DFT results

Task: estimate the r2SCAN meta-GGA result for TiNbMoB2 (space group Pmc21).
Answer: ρ(300 K) for 8 nm × 8 nm wire from r2SCAN 20.7 micro-ohm cm

Q: What does r2SCAN meta-GGA give for InP3 (indium triphosphide) (space group R-3m)?
A: The ρ(300 K) for 8 nm × 8 nm wire from r2SCAN is 195.5 micro-ohm cm.

Task: estimate the r2SCAN meta-GGA result for GaNiSi (space group F-43m).
Answer: ρ(300 K) for 8 nm × 8 nm wire from r2SCAN 15.4 micro-ohm cm

Task: estimate the r2SCAN meta-GGA result for OsZr6Sb2 (space group P-62m).
Answer: ρ(300 K) for 8 nm × 8 nm wire from r2SCAN 78.6 micro-ohm cm